crystal, space group, functional, result
Pd2InGa, P21, DFT (r2SCAN), average volume of palladium atoms by Bader partitioning 18.0 Å^3; average volume of indium atoms by Bader partitioning 16.0 Å^3; average volume of gallium atoms by Bader partitioning 13.6 Å^3
cubic ZrNiIrIn, "F-43m, No. 216", DFT (r2SCAN), average volume of zirconium atoms by Bader partitioning 12.9 Å^3; average volume of nickel atoms by Bader partitioning 14.3 Å^3; average volume of iridium atoms by Bader partitioning 22.9 Å^3; average volume of indium atoms by Bader partitioning 15.9 Å^3
CaFeZrNbO7, C2/c, r2SCAN+U, average volume of calcium atoms by Bader partitioning 11.6 Å^3; average volume of iron atoms by Bader partitioning 8.2 Å^3; average volume of zirconium atoms by Bader partitioning 10.2 Å^3; average volume of niobium atoms by Bader partitioning 8.8 Å^3; average volume of oxygen atoms by Bader partitioning 13.3 Å^3
tetragonal Cu2PdGeSe4, "I-42m, No. 121", DFT (r2SCAN), average volume of copper atoms by Bader partitioning 14.8 Å^3; average volume of palladium atoms by Bader partitioning 21.6 Å^3; average volume of germanium atoms by Bader partitioning 16.6 Å^3; average volume of selenium atoms by Bader partitioning 26.5 Å^3
Sc3Ni2Ga7, Cmmm, DFT (r2SCAN), average volume of scandium atoms by Bader partitioning 11.9 Å^3; average volume of nickel atoms by Bader partitioning 16.4 Å^3; average volume of gallium atoms by Bader partitioning 18.6 Å^3
tetragonal Y2NiPt3Al4, "P-4m2, No. 115", DFT (r2SCAN), average volume of yttrium atoms by Bader partitioning 15.4 Å^3; average volume of nickel atoms by Bader partitioning 18.8 Å^3; average volume of platinum atoms by Bader partitioning 33.2 Å^3; average volume of aluminum atoms by Bader partitioning 7.3 Å^3
orthorhombic Mg6Au5Zn, "Immm, No. 71", DFT (r2SCAN), average volume of magnesium atoms by Bader partitioning 5.8 Å^3; average volume of gold atoms by Bader partitioning 30.5 Å^3; average volume of zinc atoms by Bader partitioning 22.4 Å^3
triclinic C16H13Cl2FN2OS, "P-1, No. 2", r2SCAN+rVV10, average volume of fluorine atoms by Bader partitioning 15.9 Å^3
orthorhombic MgCu5Au7, "Imm2, No. 44", DFT (r2SCAN), average volume of magnesium atoms by Bader partitioning 6.6 Å^3; average volume of copper atoms by Bader partitioning 11.2 Å^3; average volume of gold atoms by Bader partitioning 20.3 Å^3
TiCoIn, Cmcm, DFT (r2SCAN), average volume of titanium atoms by Bader partitioning 11.1 Å^3; average volume of cobalt atoms by Bader partitioning 16.0 Å^3; average volume of indium atoms by Bader partitioning 23.6 Å^3
Na4US5, I4/m, DFT (r2SCAN), average volume of sodium atoms by Bader partitioning 9.1 Å^3; average volume of uranium atoms by Bader partitioning 17.8 Å^3; average volume of sulfur atoms by Bader partitioning 33.5 Å^3
tetragonal Zr2PtIn, "P4/mmm, No. 123", DFT (r2SCAN), average volume of zirconium atoms by Bader partitioning 15.7 Å^3; average volume of platinum atoms by Bader partitioning 23.4 Å^3; average volume of indium atoms by Bader partitioning 25.5 Å^3
monoclinic La5NiFe4O15, "C2/m, No. 12", r2SCAN+U, average volume of lanthanum atoms by Bader partitioning 17.5 Å^3; average volume of nickel atoms by Bader partitioning 7.8 Å^3; average volume of iron atoms by Bader partitioning 7.1 Å^3; average volume of oxygen atoms by Bader partitioning 11.8 Å^3
monoclinic Ti8IrSi2, "C2/m, No. 12", DFT (r2SCAN), average volume of titanium atoms by Bader partitioning 12.4 Å^3; average volume of iridium atoms by Bader partitioning 28.7 Å^3; average volume of silicon atoms by Bader partitioning 23.7 Å^3
NiAl2GeO6, R3, r2SCAN+U, average volume of nickel atoms by Bader partitioning 8.5 Å^3; average volume of aluminum atoms by Bader partitioning 3.2 Å^3; average volume of germanium atoms by Bader partitioning 6.2 Å^3; average volume of oxygen atoms by Bader partitioning 11.5 Å^3
monoclinic MgPd5, "C2/m, No. 12", DFT (r2SCAN), average volume of magnesium atoms by Bader partitioning 5.3 Å^3; average volume of palladium atoms by Bader partitioning 17.0 Å^3